DFT results

crystal  symmetry  system  theory  remark  result
β-gallium oxide  C2/m, #12  C–S complex (C_{O}–S_{O})  HSE06  C_O–S_O(+4) may not be converged; the host may rearrange around C_O–S_O(+4)  metastable (4+/5+) level relative to the valence band maximum 0.87 eV; metastable (4+/5+) level's depth below the conduction band minimum 3.31 eV; metastable (3+/4+) level relative to the valence band maximum 1.71 eV; metastable (3+/4+) level's depth below the conduction band minimum 2.48 eV
monoclinic IGZO (InGaZnO4)  P2/m, #10  Mg–vacancy complex (Mg_{Zn}–V_{In}), an ordered alloy  PBE0  Mg_Zn–v_In(-2) can rearrange into a lower defect; Mg_Zn–v_In can rearrange into a lower defect  metastable (2-/-) level relative to the valence band maximum 1.63 eV
monoclinic zirconia  -  Ga–Mg complex (Ga_{Zr}–Mg_{Zr})  r2SCAN  -  metastable (3-/2-) level relative to the valence band maximum 0.81 eV
periclase (magnesium oxide)  -  N–vacancy complex (N_{O}–V_{O})  HSE06  N_O–v_O(+5) may not be converged  metastable (4+/5+) level relative to the valence band maximum 0.16 eV; metastable (4+/5+) level's depth below the conduction band minimum 6.38 eV